Calculated properties

compound; space group; functional; result
Hf2SiGeO8; Pmmm; MACE-MPA-0 (machine-learned potential); "volume of the unit cell 130.8 Å³; number of atoms in the cell 12"
Y2BeThO6; Cmc21; r²SCAN; "volume of the unit cell 519.2 Å³; number of atoms in the cell 40; volume per atom 12.98 Å³"
CsFeHgAs; P4/nmm; PBE; volume of the unit cell (8 atoms) 230.8 Å³
Cu2CoI4; I-42m; r2SCAN+U+rVV10; "volume of the unit cell 421.7 Å³; number of formula units Z 2; volume per atom 30.12 Å³"
ordered CdS0.8Se0.2; R-3m; r²SCAN; "volume of the unit cell (hexagonal axes) 624.0 Å³; number of atoms in the cell 30"
RuCo2Pt3Ni2; P4mm; PBEsol; "volume of the unit cell 100.9 Å³; number of formula units Z 1; volume per atom 12.61 Å³"
RuFe; Pm-3m; PBE; volume of the unit cell (2 atoms) 25.81 Å³
TiTaB3; Cmcm; MACE-MPA-0 (machine-learned potential); "volume of the unit cell 194.2 Å³; number of formula units Z 4; volume per atom 9.713 Å³"
TaW3Si8; Cmmm; PET-MAD-S 1.6 (machine-learned potential); volume of the unit cell (Z = 2) 325.3 Å³
Y4Ir3Cu; P4/mmm; BEEF-vdW; "volume of the unit cell 165.5 Å³; number of formula units Z 1"
Cs2CdSnCl6; Fm-3m; r²SCAN; volume of the unit cell (Z = 4) 1268 Å³
ordered InTe0.5Se0.25S0.25; P3m1; PBE+D3; "volume of the unit cell 259.0 Å³; number of atoms in the cell 8; volume per atom 32.38 Å³"
TiAg2; P6/mmm; EAM (force field); "volume of the unit cell 53.31 Å³; number of formula units Z 1; volume per atom 17.77 Å³"
Ag3BiRu2(SO4)6; C2; r2SCAN+U; "volume of the unit cell (72 atoms) 966.2 Å³; volume per atom 13.42 Å³"
Ni2GaGe; Fm-3m; r²SCAN; "volume of the unit cell 194.6 Å³; number of atoms in the cell 16"
Cu2TiS2Te; Imm2; r²SCAN; volume of the unit cell (12 atoms) 253.4 Å³
Ba2Sr2Ga3Al3O12Te; P23; r²SCAN; "volume of the unit cell 891.9 Å³; number of atoms in the cell 46"
YScInN3; C2/m; r²SCAN; "volume of the unit cell 311.4 Å³; number of formula units Z 4; volume per atom 12.98 Å³"
Ba2PbSnO6; P4/mmm; MACE-MPA-0 (machine-learned potential); volume of the unit cell (10 atoms) 155.9 Å³
Fe; I-43m; r²SCAN; "volume of the unit cell 702.2 Å³; number of atoms in the cell 58"
RhPTe; P213; LDA; "volume of the unit cell (12 atoms) 213.9 Å³; volume per atom 17.83 Å³"
ordered Hf0.5Ti0.5Be; Fm-3m; r²SCAN; "volume of the unit cell 222.2 Å³; number of atoms in the cell 16"
KZnSbBr2Cl4; C2; PET-OMat-S (machine-learned potential); "volume of the unit cell 579.4 Å³; number of atoms in the cell 18; volume per atom 32.19 Å³"
BeEr3VS7; P63; PBE; "volume of the unit cell (24 atoms) 469.9 Å³; volume per atom 19.58 Å³"
CoAg2Sn4; C2/m; r²SCAN; volume of the unit cell (14 atoms) 296.8 Å³
CaSn2Sb2; P-3m1; PBEsol; volume of the unit cell (Z = 1) 154.5 Å³
NdRh2B2C; I4/mmm; PBEsol; "volume of the unit cell 147.4 Å³; number of formula units Z 2; volume per atom 12.28 Å³"
CaAgAs; P-62m; LDA; "volume of the unit cell 178.9 Å³; number of atoms in the cell 9"
Fe7Pt; Pmmm; EAM (force field); "volume of the unit cell 92.99 Å³; number of atoms in the cell 8; volume per atom 11.62 Å³"
RuPtNi4Si6; Pmm2; optB88-vdW; volume of the unit cell (12 atoms) 152.4 Å³
GaAl3P3As; Pm; PBEsol; "volume of the unit cell 167.8 Å³; number of formula units Z 1"
SrTiF6; R-3m; SOGGA; "volume of the unit cell (hexagonal axes) 308.0 Å³; number of atoms in the cell 24"